Calculated properties

* tetragonal La2RuSe (lanthanum ruthenium selenide) (space group P4/mmm, #123): PBEsol+DMFT Sommerfeld coefficient 6.596 mJ/(mol K²)
* tetragonal ordered CdTe0.25S0.75 (space group I-42m, #121): r2SCAN+rVV10, harmonic, at constant volume CV(298 K) from r2SCAN harmonic phonons 47.0 J/(mol K)
* tetragonal La9Ru4In5 intermetallic (space group I4/mmm, #139): r2SCAN E_above_hull 0.0 meV atom⁻¹, E_coh per atom 4.56 eV/atom, N(EF) 0.69 per eV per atom, bare Sommerfeld coefficient 29.3 mJ/(mol K²), mass per unit volume 7.47 g/cm3
* B1 ZrC: PET-OMAD-S (machine-learned potential) average linear CTE at 300 K 4.380 ×10⁻⁶ K⁻¹, thermodynamic Grüneisen parameter γth at 300 K 1.215, heat capacity at 300 K under constant pressure 38.22 J/(mol K), entropy S at T = 298.15 K 34.44 J/(mol K); vs experiment: linear thermal expansion coefficient = 6.73 10⁻⁶/K (B1), heat capacity = 37.8 J/(mol K) (B1), standard entropy = 33.3 J/(mol K) (cubic, 298 K)
* orthorhombic Mg5Pd6Cu intermetallic (space group Immm, #71): r2SCAN E_above_hull 6 meV atom⁻¹, E_coh per atom 3.72 eV/atom, N(EF) 0.33 per eV per atom, bare Sommerfeld coefficient 9.4 mJ/(mol K²), mass per unit volume 7.52 g/cm3
* Ti3Mn2 (space group P4/mmm): r2SCAN E_above_hull 25 meV atom⁻¹, E_coh per atom 4.18 eV/atom, N(EF) 1.00 per eV per atom, bare Sommerfeld coefficient 11.80 mJ/(mol K²), mass per unit volume 5.84 g/cm3
* LiVO3 (space group R3c): a learned potential, harmonic, at constant volume, without any electrons' part, on a structure that the potential relaxed and DFT didn't lattice specific heat Cv at 298 K (harmonic phonons, ML potential) 89.5 J/(mol K)
* tetragonal Co2Pt4AuNi intermetallic (space group P4mm, #99): PBEsol+DMFT Sommerfeld coefficient 111.28 mJ/(mol K²)
* monoclinic SrY4S5 (strontium yttrium sulfide) (space group C2/m, #12): r2SCAN E_above_hull 24 meV atom⁻¹, E_coh per atom 5.58 eV/atom, N(EF) 0.38 per eV per atom, bare Sommerfeld coefficient 8.9 mJ/(mol K²), mass per unit volume 4.53 g/cm3
* ZrIrCo4 (space group F-43m): PBEsol+DMFT Sommerfeld coefficient 93.42 mJ/(mol K²)
* monoclinic Rb2Au2Pb intermetallic (space group C2/c, #15): r2SCAN E_above_hull 43 meV atom⁻¹, E_coh per atom 2.54 eV/atom, N(EF) 0.21 per eV per atom, bare Sommerfeld coefficient 2.50 mJ/(mol K²), mass per unit volume 7.70 g/cm3, spin-orbit-corrected formation energy per atom -0.288 eV/atom
* YHf2Pt2 (space group I4/mmm): r2SCAN E_above_hull 86 meV atom⁻¹, E_coh per atom 6.63 eV/atom, N(EF) 0.65 per eV per atom, bare Sommerfeld coefficient 7.70 mJ/(mol K²), mass per unit volume 12.46 g/cm3, spin-orbit-corrected formation energy per atom -0.994 eV/atom
* tetragonal Ba2Zn3SnGe4 (barium zinc tin germanide) (space group P-4m2, #115): r2SCAN E_above_hull 61 meV atom⁻¹, E_coh per atom 3.10 eV/atom, N(EF) 0.20 per eV per atom, bare Sommerfeld coefficient 4.7 mJ/(mol K²), mass per unit volume 6.29 g/cm3, spin-orbit-corrected formation energy per atom -0.378 eV/atom
* monoclinic Y6SiAs2Se3 (space group C2/m, #12): r2SCAN E_above_hull 6 meV atom⁻¹, E_coh per atom 5.41 eV/atom, N(EF) 0.28 per eV per atom, bare Sommerfeld coefficient 8.0 mJ/(mol K²), mass per unit volume 5.35 g/cm3
* monoclinic Mg2AuGa2 intermetallic (space group C2/m, #12): r2SCAN E_above_hull 26 meV atom⁻¹, E_coh per atom 2.82 eV/atom, N(EF) 0.29 per eV per atom, bare Sommerfeld coefficient 3.45 mJ/(mol K²), mass per unit volume 6.73 g/cm3, spin-orbit-corrected formation energy per atom -0.330 eV/atom
* In4BiP3 (space group P-43m): PET-OMAD-S (machine-learned potential) average linear CTE at 300 K 5.802 ×10⁻⁶ K⁻¹, thermodynamic Grüneisen parameter γth at 300 K 0.685, heat capacity at 300 K under constant pressure 186.64 J/(mol K), entropy S at T = 298.15 K 297.60 J/(mol K)
* orthorhombic ordered Hf0.25Ti0.75N (space group Cmmm, #65): r2SCAN E_above_hull 31 meV atom⁻¹, E_coh per atom 6.85 eV/atom, N(EF) 0.41 per eV per atom, bare Sommerfeld coefficient 1.96 mJ/(mol K²), mass per unit volume 7.80 g/cm3, spin-orbit-corrected formation energy per atom -1.905 eV/atom
* orthorhombic W2IrPt intermetallic (space group Pmm2, #25): r2SCAN E_above_hull 0.0 meV atom⁻¹, E_coh per atom 7.47 eV/atom, N(EF) 0.44 per eV per atom, bare Sommerfeld coefficient 4.20 mJ/(mol K²), mass per unit volume 20.85 g/cm3, spin-orbit-corrected formation energy per atom -0.272 eV/atom
* monoclinic Ta5Co intermetallic (space group P2/m, #10): PBEsol+DMFT Sommerfeld coefficient 19.998 mJ/(mol K²)
* tetragonal Ca2ZnSbN (space group P4/mmm, #123): r2SCAN E_above_hull 49 meV atom⁻¹, E_coh per atom 3.48 eV/atom, N(EF) 0.09 per eV per atom, bare Sommerfeld coefficient 1.00 mJ/(mol K²), mass per unit volume 4.66 g/cm3, spin-orbit-corrected formation energy per atom -0.887 eV/atom
* tetragonal BaScIn intermetallic (space group P4/nmm, #129): r2SCAN E_above_hull 14 meV atom⁻¹, E_coh per atom 3.26 eV/atom, N(EF) 0.05 per eV per atom, bare Sommerfeld coefficient 0.33 mJ/(mol K²), mass per unit volume 4.69 g/cm3
* trigonal Pt3Cu2Ag intermetallic (space group P-3m1, #164): r2SCAN E_above_hull 4 meV atom⁻¹, E_coh per atom 4.76 eV/atom, N(EF) 0.39 per eV per atom, bare Sommerfeld coefficient 5.52 mJ/(mol K²), mass per unit volume 15.74 g/cm3, spin-orbit-corrected formation energy per atom -0.135 eV/atom
* monoclinic ordered ZnZr0.5Ti0.5Te3 (space group Pm, #6): PET-MAD, harmonic, on a structure that the potential relaxed and DFT didn't MLIP ratio of the top to the bottom of the first phonon gap (1 if gapless) 1, zero-point energy from a machine-learned potential 22.4 meV atom⁻¹, vibrational contribution to the entropy at T = 298 K (ML potential) 209.0 J/(mol K)
* hexagonal Hf5ZnIn3 intermetallic (space group P63/mcm, #193): r2SCAN E_above_hull 4 meV atom⁻¹, E_coh per atom 4.74 eV/atom, N(EF) 0.60 per eV per atom, bare Sommerfeld coefficient 12.78 mJ/(mol K²), mass per unit volume 11.52 g/cm3, spin-orbit-corrected formation energy per atom -0.244 eV/atom